DFT results

r2SCAN+rVV10 run on SiGe [P63/mmc] finished: unit cell volume = 71.02 Å³, number of formula units Z = 2
r2SCAN+rVV10 run on CTe2 [Pa-3] finished: unit cell volume = 245.6 Å³, number of atoms in the cell = 12, volume per atom = 20.47 Å³
r2SCAN+rVV10 run on TaO2(NO3) [Cmme] finished: unit cell volume = 463.1 Å³, number of atoms in the cell = 28
PBE run on YLuSi2O7 [C2] finished: unit cell volume (Z = 2) = 285.6 Å³
MS-PBEl run on MgSc2Cd [Fm-3m] finished: unit cell volume = 364.1 Å³, number of formula units Z = 4
PET-OMat-S (machine-learned potential) run on LiTiRhPb [F-43m] finished: unit cell volume (16 atoms) = 262.2 Å³
PBEsol run on ordered InSe0.5S0.5 [P4/mmm] finished: unit cell volume (4 atoms) = 93.03 Å³
r2SCAN run on TiAs2 [Pnnm] finished: unit cell volume = 412.8 Å³, number of formula units Z = 8
r2SCAN+U+rVV10 run on (NH4)2CrF5·6H2O [P-3c1] finished: unit cell volume = 534.5 Å³, number of atoms in the cell = 68, volume per atom = 7.860 Å³
r2SCAN+rVV10 run on Au2CmBr5 [I41/amd] finished: unit cell volume = 1213 Å³, number of atoms in the cell = 32, volume per atom = 37.90 Å³
r2SCAN run on Y3Zn4Ga4 [Immm] finished: unit cell volume = 414.3 Å³, number of formula units Z = 2
PBEsol run on BaSrNb2O6 [P4/mmm] finished: unit cell volume = 132.8 Å³, number of formula units Z = 1, volume per atom = 13.28 Å³